Calculations on Ba3Gd4O9 (space group R3) with r²SCAN and HSE06 yield a strongest infrared line wavenumber of 401 1/cm, an IR intensity of the most intense mode of 3250 km/mol, a total infrared absorption intensity of 13324 km/mol and a highest polar LO phonon frequency of 644 1/cm.